Calculated properties

Cs2Lu2SSb2 [I4/mmm, #139]
functional: r2SCAN+rVV10
αs (opaque sample): 71 %
visible light transmission (VLT) through a 10 nm film: 52 %
spectral width of the indefinite-permittivity range: 0.00 eV
mean ε2 over 800–2500 nm (interband only, no Drude term): 2.6

CeRuB2 [Pnma]
functional: DFT (r2SCAN)
αs (opaque sample): 46 %
visible light transmission (VLT) through a 10 nm film: 21 %
spectral width of the indefinite-permittivity range: 0.00 eV
mean ε2 over 800–2500 nm (interband only, no Drude term): 33

BaBiCu [P63/mmc, #194]
functional: r2SCAN+rVV10
αs (opaque sample): 56 %
visible light transmission (VLT) through a 10 nm film: 28 %
spectral width of the indefinite-permittivity range: 0.00 eV
mean ε2 over 800–2500 nm (interband only, no Drude term): 5.9

Fe6Ge6Ti [P6/mmm, #191]
functional: DFT (r2SCAN)
αs (opaque sample): 44 %
visible light transmission (VLT) through a 10 nm film: 20 %
spectral width of the indefinite-permittivity range: 0.00 eV
mean ε2 over 800–2500 nm (interband only, no Drude term): 44

In2MgSn6 [C2/m, #12]
functional: DFT (r2SCAN)
αs (opaque sample): 49 %
visible light transmission (VLT) through a 10 nm film: 20 %
spectral width of the indefinite-permittivity range: 0.00 eV
mean ε2 over 800–2500 nm (interband only, no Drude term): 17

F8GaIn2 [C2/m, #12]
functional: DFT (r2SCAN)
αs (opaque sample): 54 %
visible light transmission (VLT) through a 10 nm film: 99 %
spectral width of the indefinite-permittivity range: 0.26 eV
mean ε2 over 800–2500 nm (interband only, no Drude term): 3.9

AuBa3Bi3 [Imm2, #44]
functional: r2SCAN+rVV10
αs (opaque sample): 58 %
visible light transmission (VLT) through a 10 nm film: 33 %
spectral width of the indefinite-permittivity range: 0.00 eV
mean ε2 over 800–2500 nm (interband only, no Drude term): 13

pyrite-type osmium ditelluride
functional: DFT (r2SCAN)
αs (opaque sample): 58 %
visible light transmission (VLT) through a 10 nm film: 26 %
mean ε2 over 800–2500 nm (interband only, no Drude term): 1.2